Task: estimate the HSE06 result for cubic GeO2 (Pa-3, #205).
Answer: unit cell volume (Z = 4) 102.6 Å³

Q: What does PBEsol give for NiFe (Pm-3m)?
A: The unit cell volume is 22.06 Å³ and the number of formula units Z is 1.

Q: What does GFN1-xTB (tight binding) give for 2H-SiC (P63mc)?
A: The volume of the conventional unit cell is 45.27 Å³ and the number of formula units Z is 2.

Q: What does PET-OMAD-S (machine-learned potential) give for rhombohedral Hg4Mg3S2Se5 (R3m, #160)?
A: The volume of the unit cell (hexagonal axes) is 1118 Å³ and the number of formula units Z is 3.

Q: What does r2SCAN give for rhombohedral Sr7YbIr2O12 (strontium ytterbium iridium oxide) (R32, #155)?
A: The conventional cell volume (hexagonal axes, 66 atoms) is 956.3 Å³.

Q: What does PBEsol give for orthorhombic Pb2HfTiO6 (lead hafnium titanium oxide) (Amm2, #38)?
A: The cell volume (20 atoms) is 264.6 Å³.

Q: What does N12 give for BaMnGa2Ge (P4/mmm)?
A: The volume of the conventional unit cell (Z = 1) is 100.1 Å³ and the volume per atom is 20.02 Å³.

Task: estimate the rigid-ion Morse (force field) result for BaCoO2 (Cmme).
Answer: conventional cell volume (Z = 4) 242.6 Å³

Q: What does r2SCAN give for Ni2In-type MnFeGe (P63/mmc)?
A: The unit cell volume (6 atoms) is 80.05 Å³.

Q: What does PBE give for beta-Si3N4 (P63/m)?
A: The volume of the conventional unit cell is 148.7 Å³, the number of atoms in the cell is 14 and the volume per atom is 10.62 Å³.

Q: What does r2SCAN give for Lu2ScAu2 (P-3m1)?
A: The unit-cell volume is 119.2 Å³ and the number of formula units Z is 1.

Q: What does PET-OMat-S (machine-learned potential) give for tetragonal NiCuTe (nickel copper telluride) (P4/nmm, #129)?
A: The cell volume is 97.02 Å³, the number of formula units Z is 2 and the volume per atom is 16.17 Å³.

Q: What does r2SCAN give for MgAgAs-type PtLuSb?
A: The volume of the unit cell is 273.7 Å³ and the number of formula units Z is 4.

Task: estimate the r2SCAN result for tetragonal V2Fe4SnGe (vanadium iron tin germanide) (P4/mmm, #123).
Answer: cell volume 102.6 Å³ and number of formula units Z 1

Q: What does SevenNet-0 (machine-learned potential) give for monoclinic Mg2LaTaO6 (magnesium lanthanum tantalum oxide) (C2/m, #12)?
A: The unit cell volume (Z = 2) is 274.4 Å³ and the volume per atom is 13.72 Å³.

Task: estimate the LDA result for rhombohedral MgTiN2 (magnesium titanium nitride) (R-3m, #166).
Answer: cell volume (hexagonal axes) 113.2 Å³ and number of formula units Z 3

Task: estimate the revTPSS result for orthorhombic ZrNiGe2 (zirconium nickel germanide) (Pmc21, #26).
Answer: cell volume V (Z = 2) 126.1 Å³

Q: What does WC give for NaCa2AsO (P4/mmm)?
A: The cell volume (5 atoms) is 96.25 Å³ and the volume per atom is 19.25 Å³.

Q: What does LDA give for rhombohedral Ba3SiSeS3O (R3m, #160)?
A: The unit-cell volume (hexagonal axes, Z = 3) is 728.6 Å³.

Q: What does r2SCAN give for orthorhombic SnK2GeTe4 (Fmm2, #42)?
A: The volume of the unit cell is 1390 Å³, the number of atoms in the cell is 32 and the volume per atom is 43.43 Å³.

Q: What does PBEsol give for cubic Pt2Al3Si (platinum aluminum silicide) (Pn-3m, #224)?
A: The volume of the conventional unit cell is 199.2 Å³ and the number of formula units Z is 2.

Task: estimate the GFN1-xTB (tight binding) result for trigonal SnGe4Si7 (P3m1, #156).
Answer: unit cell volume 280.3 Å³ and number of atoms in the cell 12

Task: estimate the PET-OMAD-S (machine-learned potential) result for trigonal In2GaAlO4 (indium gallium aluminum oxide) (P-31m, #162).
Answer: unit cell volume 294.3 Å³ and number of formula units Z 3

Q: What does HSE06+D3 give for tetragonal Cu2InGaTe4 (copper indium gallium telluride) (I-4, #82)?
A: The volume of the conventional unit cell is 441.4 Å³ and the number of formula units Z is 2.